DFT results

| crystal | symmetry | theory | result |
|---|---|---|---|
| AuSb3O6 | P2/m | r2SCAN meta-GGA | unit-cell volume 152.1 Å³; number of formula units Z 1 |
| ordered In0.6Ga0.4Bi | P4/mmm | DFT (PBEsol) | unit cell volume (10 atoms) 267.4 Å³ |
| TiNi3In2 | P4/mmm | r2SCAN meta-GGA | volume of the unit cell 87.30 Å³; number of formula units Z 1 |
| Ta2MoW2CrN6 | C2/m | PET-OMat-S (machine-learned potential) | unit cell volume (Z = 2) 242.4 Å³ |